* As3 Ca1 (P-1), electrons in the conduction band: r²SCAN with spin–orbit coupling (remark: The undoped crystal's own electrons and holes change the coefficient by 10 μV/K or more up to 10¹⁹ per cm³ at 300 K, up to 10²⁰ at 600 K and up to 10²⁰ at 900 K, and the second set's often at heavier doping and lower temperature too. Those values, of which some even have their sign reversed, hang on the overlap, and on giving electrons and holes the same relaxation time. r2SCAN can close a real gap) Seebeck coefficient at 300 K (doping 1e+18 per cm³) 3 μV/K, Seebeck coefficient at 300 K (doping 1e+19 per cm³) -41 μV/K, Seebeck coefficient at 300 K (doping 1e+20 per cm³) -53 μV/K
* Ca2 Ga1 O6 Ta1 (C2/m): r2SCAN mean Bader charge (Ca) 1.61 e, mean Bader charge (Ga) 2.04 e, mean Bader charge (Ta) 2.99 e, mean Bader charge (O) -1.38 e
* C7H6Cl4N2O2 (Cc): r²SCAN+rVV10 shifted to the HSE06 gap refractive index at 589 nm (along b) 1.66, refractive index at 589 nm (at 22° from a) 1.75, refractive index at 589 nm (at 20° from c) 1.96
* Sr2MgZn2 (C2/c): r2SCAN mean Bader basin volume (Sr) 23.2 Å³, mean Bader basin volume (Mg) 21.5 Å³, mean Bader basin volume (Zn) 38.6 Å³
* Ge1 Mg2 N4 Si1 (I-4): optPBE-vdW mean electron mass 0.30 m_e
* Bi1 Mg1 Rb1 (P4/nmm), biaxial ε∥ = -1.5%, (110) plane: HSE06 lowest optical phonon at the zone centre (negative if imaginary) 52.61 cm⁻¹
* As1 Ba8 Pd3 (R-3m): r²SCAN+rVV10 layer thickness between outermost nuclei 3.38 Å, layer strain when freed 1.0 %, layer spacing in the crystal 7.54 Å, shortest contact between layers 4.90 Å
* Bi3 La1 Mn8 O20 (Pm): r²SCAN+U field gradient Vzz (La) 11.2 ×10²¹ V/m², field gradient's asymmetry (La) 0.20, quadrupole coupling size (La) 55.7 MHz, highest NQR line (La) 11.9 MHz
* C10H14Cl2N2O2Pd (P-1): r²SCAN+rVV10 calculated band gap 2.6 eV
* As1 Ba2 Cs2 P1 (P4mm): AM05 hole mass (harmonic mean over directions) 1.027 m_e
* As2 Bi1 Li12 P1 (Imm2), -3.6% uniaxial deformation along [010], cell otherwise fixed: r2SCAN mean distance to the nearest neighbour 2.499 Å, shortest distance from Bi to its first shell of neighbours 2.650 Å, longest distance from Bi to its first shell of neighbours 2.922 Å
* tantalum pentoxide (Ta2O5) (C2/m): r2SCAN lowest optical phonon at the zone centre (negative if imaginary) 93.93 cm⁻¹
* As3 Ca3 Y1 (P213), T/K = 300: r2SCAN cubic forces at classical thermal displacements percent of harmonic 16, four phonon percent of heat carrying phonons scattering 8, tunnelling percent of conductivity 15
* Mg1 P1 S4 Tl1 (P21/m): r2SCAN electron density of states mass 0.57 m_e, effective density of conduction states at 300 K 1.1e+19 per cm³, distance to the next conduction band 0.67 eV, hole mass 1.7 m_e, hole density of states mass 3.0 m_e, effective density of valence states at 300 K 1.3e+20 per cm³
* NbPd4Ge (C2/c): r2SCAN mean Bader charge (Nb) 1.38 e, mean Bader charge (Pd) -0.38 e, mean Bader charge (Ge) 0.16 e
* C20H16N2O2 (P-1): r²SCAN+rVV10 bulk modulus 16 GPa
* Ba2 Ga1 N1 Zn1 (P21/m): r²SCAN+rVV10 quadrupole coupling size (Ga) 40.9 MHz, highest NQR line (Ga) 20.7 MHz, field gradient Vzz (N) 1.53 ×10²¹ V/m², field gradient's asymmetry (N) 0.28, quadrupole coupling size (N) 0.754 MHz, highest NQR line (N) 0.618 MHz
* Br6 In2 Pu1 Rb1 (R3): r²SCAN+U field gradient Vzz (Rb) 1.97 ×10²¹ V/m², field gradient's asymmetry (Rb) 0.26, quadrupole coupling size (Rb) 6.35 MHz, highest NQR line (Rb) 3.21 MHz
* beryllium carbonate (BeCO3) (P3121), (01-12)-oriented surface: r²SCAN+rVV10 surface ionization energy 7.6 eV
* Cs1 I4 Sn1 (Cmcm): r²SCAN+rVV10 states at the Fermi level 0.25 per eV per atom
* Ba1 In1 Pt1 Sn2 (Imm2): r2SCAN interband ε2 (3 eV) 12, interband ε2 (5 eV) 6.5
* Au1 Ca3 Ru2 (P4/mmm): PBEsol lowest optical phonon at the zone centre (negative if imaginary) 53.61 cm⁻¹
* rock-salt scandium monoselenide, biaxial ε∥ = -2%, (001) plane: r2SCAN lowest optical phonon at the zone centre (negative if imaginary) 225.5 cm⁻¹
* Ba2 Bi1 In1 S5 (Cmc21): r2SCAN powder d 4.41 pm/V, largest d with pump and harmonic polarised alike 6.02 pm/V, Miller ratio 0.030 pm/V
* Ca1 Fe1 O2 (P4/mmm), in the unit cell of CaCuO2: r²SCAN+SOC calculated band gap 0.0 eV
* La1 Pt1 Zn1 (P-6m2): r2SCAN field gradient Vzz (La) -4.99 ×10²¹ V/m², field gradient's asymmetry (La) 0.00, quadrupole coupling size (La) 24.9 MHz, highest NQR line (La) 5.33 MHz, field gradient Vzz (Zn) 9.67 ×10²¹ V/m², field gradient's asymmetry (Zn) 0.00
* 2H-MoSe2 (P63/mmc), Se vacancy: r²SCAN+rVV10 with HSE06 band edges (remark: The perfect crystal gains by a distortion that a defect or a carrier set off in another calculation, so it is probably unstable at 0 K, and these numbers are for the undistorted form) transition level above valence band (0/-1) 0.99 eV, transition level below conduction band (0/-1) 0.48 eV
* Ba2Ca2O2SeTe (P3m1): r²SCAN+D3(BJ) (remark: without LO-TO splitting) top optical phonon 551 cm-1
* Be3 Mg1 Te4 (Pmn21), temperature: 300, carriers: holes, doping: 19: AMSET in r²SCAN with spin-orbit coupling mobility of holes at 300 K by AMSET 148 cm²/(V s), Seebeck coefficient with 10¹⁹ holes per cm³ at 300 K by AMSET 222 μV/K, peak power factor with holes at 300 K by AMSET 11.8 μW/(cm K²)
* HfSn2S5Se (Cm): rVV10 lowest optical phonon at the zone centre (negative if imaginary) 33.01 cm⁻¹
* Sr2HgO2Br2 (C2/m): r2SCAN field gradient Vzz (Sr) 7.47 ×10²¹ V/m², field gradient's asymmetry (Sr) 0.54, quadrupole coupling size (Sr) 55.1 MHz, highest NQR line (Sr) 8.96 MHz, field gradient Vzz (O) 12.5 ×10²¹ V/m², field gradient's asymmetry (O) 0.01
* Pd6Sn2Se (P-62m): r2SCAN resistivity times mean free path along worst axis 20.3 ×10⁻¹⁶ Ω m²